Simulation summary

formula  symmetry  case  method  result
orthorhombic Mn2O3F  No. 63  -  r2SCAN+U  energy above hull 41 meV/atom; density 4.90 g/cm³
CaZn2Ti2O7  Imm2  at 300 K  r²SCAN  frequency below which heat is carried in 100 nm grains (50%) 88 cm-1; frequency below which heat is carried in 100 nm grains (90%) 301 cm-1
orthorhombic bismuth copper zirconium sulfide (BiCuZrS4)  No. 74  -  r²SCAN  volume 22.3 Å³/atom
cubic Ba3Al2O5Cl2  No. 199  -  r2SCAN shifted to the HSE06 gap  onset of direct absorption at 10 per μm 6.88 eV; direct absorption at 589 nm 0.00 per μm; efficiency of an ideal solar cell 0.5 μm thick by direct absorption 0.0 %